{"compound": "In0.75Ga0.25P/In0.6875Al0.3125P on GaP0.5Sb0.5(001)", "method": "HSE06 + SOC", "electron barrier from the first layer into the second [eV]": 0.365, "hole barrier from the first layer into the second [eV]": 0.133, "theoretical first layer's gap [eV]": 1.568, "theoretical second layer's gap [eV]": 2.066}
{"compound": "IrTe₆Cl₃", "space_group": "No. 167", "method": "Boltzmann equation in r²SCAN+rVV10", "share of the lattice thermal conductivity that is tunnelling between modes at 300 K by the Boltzmann equation in r2SCAN [%]": 10.00, "ratio of the best direction's lattice thermal conductivity to the worst's at 300 K by the Boltzmann equation in r2SCAN": 4.92, "lattice thermal conductivity in its worst direction at 300 K by the Boltzmann equation in r2SCAN [W/(m K)]": 0.63, "mean width of the phonons, as a share of their frequency, at 300 K by the Boltzmann equation in r2SCAN [%]": 2.80, "mean lattice thermal conductivity at 300 K by the Boltzmann equation in r2SCAN [W/(m K)]": 1.44}